PBEsol run on GaBAsSb (space group No. 156) finished: cell volume = 77.68 Å³, number of atoms in the cell = 4, volume per atom = 19.42 Å³
LDA run on PtIrGe₂ (space group No. 26) finished: unit cell volume = 123.2 Å³, number of atoms in the cell = 8
r²SCAN+rVV10 run on Ba₃CaLa₂Te₆ (space group No. 12) finished: unit cell volume = 899.3 Å³, number of atoms in the cell = 24
r2SCAN run on Y2Fe2CP2 (space group C2/m) finished: unit cell volume = 214.9 Å³, number of atoms in the cell = 14
r2SCAN run on SrCo₃Rh₃As₄ (space group No. 187) finished: unit-cell volume (Z = 1) = 164.7 Å³
rev-vdW-DF2 run on BN (space group No. 187) finished: unit-cell volume = 35.36 Å³, number of formula units Z = 2, volume per atom = 8.839 Å³
PET-OMat-S (machine-learned potential) run on Sr2AuZn3 (space group Imm2) finished: volume of the unit cell = 307.2 Å³, number of formula units Z = 2, volume per atom = 25.60 Å³
r2SCAN run on ErNi₂Ge₂ (space group No. 139) finished: unit cell volume = 156.3 Å³, number of formula units Z = 2, volume per atom = 15.63 Å³
PET-OMat-S (machine-learned potential) run on PtAl4Ga (space group P4/mmm) finished: conventional cell volume (Z = 1) = 107.9 Å³
SevenNet-0 (machine-learned potential) run on InGaS₂ (space group No. 23) finished: volume of the unit cell = 382.8 Å³, number of formula units Z = 4
PBEsol run on LaTiP₂ (space group No. 166) finished: conventional cell volume (hexagonal axes) = 238.7 Å³, number of atoms in the cell = 12
PBE+D3(BJ) run on Sb₂S₃ (space group No. 164) finished: conventional cell volume = 120.7 Å³, number of atoms in the cell = 5